Calculated properties

Formula  Space group  Theory  Result
monoclinic Sr5P8 (strontium phosphide)  #12  r²SCAN+rVV10  46 component of the elastic stiffness tensor in Voigt notation 11.8 GPa
tetragonal Mn2NiGe (manganese nickel germanide)  #123  r2SCAN  11 component of the elastic stiffness tensor in Voigt notation 172 GPa; 12 component of the elastic stiffness tensor in Voigt notation 71.7 GPa; 13 component of the elastic stiffness tensor in Voigt notation 87.2 GPa; 33 component of the elastic stiffness tensor in Voigt notation 208 GPa; 44 component of the elastic stiffness tensor in Voigt notation 94.1 GPa; 66 component of the elastic stiffness tensor in Voigt notation 79.2 GPa